Crystal & Space group & Case & Method & Result \\
\hline
rhombohedral ScZr$_2$NbC$_2$N$_2$ & #166 & - & r2SCAN & shear modulus 183 GPa; Young's modulus 441 GPa \\
triclinic Gd$_2$Cu(SO$_4$)$_2$(TeO$_3$)$_2$ (011) & #2 & terminated by half a plane of O over O, half a plane of S, O, half a plane of O and Gd & r2SCAN & moment within spheres of topmost atoms (Gd) 6.84 μB; moment within spheres of topmost atoms (Cu) 0.67 μB \\